DFT results

[hybrid DFT (HSE06)] Ce4N2Se3 (C2/c): theoretical min. direct gap = 1.64 eV
[hybrid DFT (HSE06)] CsDyCdSe3 (Cmcm) (remark: 4f levels left out): theoretical min. direct gap = 3.12 eV [expt.: band gap = 2.51 eV (single crystal, (001) face)]
[hybrid DFT (HSE06)] MgCd3Sb8 (C222): theoretical min. direct gap = 0.71 eV
[hybrid DFT (HSE06)] NaLi5Br6 (C2/m): theoretical min. direct gap = 6.00 eV, theoretical band gap in the presence of spin-orbit coupling = 5.81 eV, theoretical lowest direct bandgap including spin-orbit interaction = 5.81 eV
[hybrid DFT (HSE06)] RuOBr2 (Immm): theoretical min. direct gap = 1.85 eV
[r2SCAN+rVV10] C11H16N2O4S (P21): theoretical min. direct gap = 2.75 eV
[HSE06+D3] α-BeCl2 (Ibam): theoretical min. direct gap = 8.11 eV, density ρ = 2.04 g/cm³, decomposition energy ΔE_d (compound minus competing phases) = 13 meV per atom [expt.: density = 1.899 g/cm³ (orthorhombic, 298 K)]
[hybrid DFT (HSE06)] PbS3 (P21/m): theoretical min. direct gap = 0.70 eV
[r2SCAN+U] Tl2MgFeF6 (Immm): theoretical min. direct gap = 2.92 eV, theoretical band gap in the presence of spin-orbit coupling = 2.73 eV
[hybrid DFT (HSE06)] As2Se5 (Fdd2): theoretical min. direct gap = 2.46 eV, theoretical band gap in the presence of spin-orbit coupling = 2.35 eV
[r2SCAN+rVV10] AlSn2Se5F (Pmm2): theoretical min. direct gap = 0.09 eV
[hybrid DFT (HSE06)] Li4PdZrO6 (C2): theoretical min. direct gap = 3.67 eV, theoretical band gap in the presence of spin-orbit coupling = 3.53 eV
[hybrid DFT (HSE06)] Fe2ScO2(BO3) (Pbam): theoretical min. direct gap = 2.84 eV
[DFT (r2SCAN)] Fr3LiPb4 (Cmcm): theoretical min. direct gap = 0.81 eV, theoretical band gap in the presence of spin-orbit coupling = 0.66 eV, theoretical lowest direct bandgap including spin-orbit interaction = 0.75 eV
[hybrid DFT (HSE06)] Rb3Tm2BiTe6 (C2/m) (remark: 4f levels left out): theoretical min. direct gap = 2.98 eV
[hybrid DFT (HSE06)] (H3O)(HF)F (P21/c): theoretical min. direct gap = 9.76 eV, theoretical band gap in the presence of spin-orbit coupling = 9.50 eV
[hybrid DFT (HSE06)] CaMn2F10 (C2): theoretical min. direct gap = 4.05 eV
[hybrid DFT (HSE06)] Ac3FeGa2O9 (P-3m1): theoretical min. direct gap = 3.51 eV, theoretical band gap in the presence of spin-orbit coupling = 3.46 eV
[hybrid DFT (HSE06)] Ba3Pa2O5N2 (I4/mmm): theoretical min. direct gap = 3.35 eV, theoretical band gap in the presence of spin-orbit coupling = 3.12 eV, theoretical lowest direct bandgap including spin-orbit interaction = 3.12 eV
[hybrid DFT (HSE06)] iseite (Mn2Mo3O8): theoretical min. direct gap = 2.64 eV
[hybrid DFT (HSE06)] PbCeBr6 (R-3): theoretical min. direct gap = 2.10 eV, theoretical band gap in the presence of spin-orbit coupling = 1.79 eV, theoretical lowest direct bandgap including spin-orbit interaction = 1.92 eV
[hybrid DFT (HSE06)] Po3TeO8 (Ia-3): theoretical min. direct gap = 1.87 eV, theoretical band gap in the presence of spin-orbit coupling = 1.19 eV, density ρ = 8.17 g/cm³, decomposition energy ΔE_d (compound minus competing phases) = 99 meV per atom
[hybrid DFT (HSE06)] Ca2ZnHfS5 (Cmc21): theoretical min. direct gap = 2.05 eV, theoretical band gap in the presence of spin-orbit coupling = 1.95 eV, theoretical lowest direct bandgap including spin-orbit interaction = 2.04 eV
[hybrid DFT (HSE06)] ErWB4 (Pbam) (remark: 4f levels left out): theoretical min. direct gap = 0.56 eV, theoretical band gap in the presence of spin-orbit coupling = 0.44 eV, theoretical lowest direct bandgap including spin-orbit interaction = 0.57 eV
[hybrid DFT (HSE06)] Cs2NaYBr6 (R-3m): theoretical min. direct gap = 5.44 eV
[hybrid DFT (HSE06)] cubic Zr3N4: theoretical min. direct gap = 1.56 eV [expt.: band gap = 1.6 eV (cubic Th3P4 type, direct; spectroscopy combined with theory, soft X-ray spectroscopy)]
[r2SCAN+rVV10] Cs5IBr4 (Immm): theoretical min. direct gap = 4.44 eV, theoretical band gap in the presence of spin-orbit coupling = 4.19 eV
[hybrid DFT (HSE06)] Mg3HgTe4 (P-43m): theoretical min. direct gap = 1.99 eV, theoretical band gap in the presence of spin-orbit coupling = 1.70 eV, theoretical lowest direct bandgap including spin-orbit interaction = 1.70 eV
[hybrid DFT (HSE06)] Ba2TiSe2S2 (I4/mmm): theoretical min. direct gap = 0.47 eV, theoretical band gap in the presence of spin-orbit coupling = 0.38 eV, theoretical lowest direct bandgap including spin-orbit interaction = 0.38 eV
[hybrid DFT (HSE06)] orthorhombic CsPbBr3: theoretical min. direct gap = 3.83 eV, theoretical band gap in the presence of spin-orbit coupling = 3.20 eV, theoretical lowest direct bandgap including spin-orbit interaction = 3.29 eV
[hybrid DFT (HSE06)] PbMg2O4 (Pnma): theoretical min. direct gap = 2.18 eV
[r2SCAN+U] SrCoNpO5 (C2/c): theoretical min. direct gap = 2.05 eV, theoretical band gap in the presence of spin-orbit coupling = 1.39 eV